Formula, Space group, System, Functional, RPBE band gap [eV]
Zr₂CuSb₃ (zirconium copper antimonide), P4̄m2, compare: mixture, RPBE, 0.00